First-principles data

| compound | symmetry | method | magnetic moment [μB per formula unit] |
|---|---|---|---|
| TbOF | Cmme | PBEsol | 0.00 |
| Na2Al2TeS3 | C2 | r2SCAN | 0.00 |